tetragonal Ta4CoP in P4/mcc, #124
functional: r²SCAN
unit cell volume (12 atoms): 185.7 Å³

Rh3Cu4Al5 in Cmm2
functional: PET-OMat-S (machine-learned potential)
unit cell volume (Z = 2): 335.0 Å³
volume per atom: 13.96 Å³

monoclinic Cs2KCu2Cl6 in C2/m, #12
functional: r2SCAN+U+rVV10
unit cell volume: 684.0 Å³
number of formula units Z: 2
volume per atom: 31.09 Å³

rhombohedral AgErS2 in R-3m, #166
functional: PBEsol
unit cell volume (hexagonal axes, Z = 3): 238.6 Å³
volume per atom: 19.88 Å³

La2Au3Zn3Sb2 in P-4m2
functional: r²SCAN
unit cell volume: 225.4 Å³
number of atoms in the cell: 10
volume per atom: 22.54 Å³

orthorhombic MgCdB24C4 in Imm2, #44
functional: r²SCAN
unit cell volume: 441.6 Å³
number of formula units Z: 2
volume per atom: 7.360 Å³

tetragonal SiO2 in I4/mmm, #139
functional: r²SCAN
unit cell volume: 1943 Å³
number of atoms in the cell: 96
volume per atom: 20.24 Å³

monoclinic HfZr2N in C2, #5
functional: r2SCAN+SOC
unit cell volume (Z = 4): 287.6 Å³
volume per atom: 17.98 Å³

orthorhombic ZrTi2MoZn2 in Cmmm, #65
functional: AM05
unit cell volume (12 atoms): 193.5 Å³
volume per atom: 16.13 Å³

K2CuSb in Cmcm
functional: PBE
unit cell volume: 534.6 Å³
number of atoms in the cell: 16

demicheleite-(Br) (BiSBr) in Pnma, #62
functional: PBE+D3
unit cell volume (Z = 4): 333.7 Å³

trigonal ReRu in P-3m1, #164
functional: PBE
unit cell volume (Z = 2): 57.43 Å³